compound; space group; method; remark; result
PdMn3B2; #42; HSE06; another spin order may be lower; magnetic moment 11.39 μB/formula unit
TaNbCrN3; #44; PBEsol; another spin order may be lower; magnetic moment 2.47 μB per formula unit
V3MoO6; #146; r²SCAN+U; -; magnetic moment per formula unit 0.00 μB
NpP; #187; r²SCAN; another spin order may be lower; magnetic moment 3.98 μB/formula unit
BiF3; P63/mmc; r²SCAN; -; net moment per formula unit 0.00 μB
Tl2GeTe5; #127; r²SCAN+rVV10; -; magnetic moment per formula unit 0.00 μB
GdYBi2; #166; PBEsol; another spin order may be lower; net moment per formula unit 6.95 μB
In2TeS2; Cc; r²SCAN+rVV10; -; magnetic moment 0.00 μB per formula unit
antiperovskite La3AlN; #221; SCAN; -; net moment per formula unit 0.00 μB
LaTeCl; P4/nmm; r²SCAN+rVV10; -; total spin moment 0.00 μB/formula unit
SbPS4; #5; r²SCAN+D4; -; net magnetic moment per formula unit 0.00 μB
Tl2Te; P-3m1; r²SCAN+rVV10; -; magnetic moment 0.00 μB per formula unit
EuGa2Se4; Fddd; PBE0; -; magnetic moment per formula unit 0.00 μB
FeAlNAs; #156; SCAN; not the ground state; net magnetic moment 4.48 μB per formula unit
TlSnSe3; #2; r²SCAN+rVV10; -; net moment 0.00 μB/formula unit
GdScAl2O6; #26; r²SCAN; -; net moment 0.00 μB/formula unit